Computed values

We ran r2SCAN+rVV10 with HSE06 band edges on a Hf(10-10) contact to GaSe monolayer (remark: the sheet didn't stay whole; this method failed a lab check: a barrier's change between two contacts, against spectra) and found that its electron barrier is 1.59 eV and its hole barrier is 1.40 eV.

When P6/mmm HfB2(0001) on P-3m1 SrMg2Bi2(0001) is calculated with r2SCAN+rVV10 with HSE06 band edges (remark: this method failed a lab check: a barrier's change between two metals on one substrate), the electron barrier is -0.21 eV.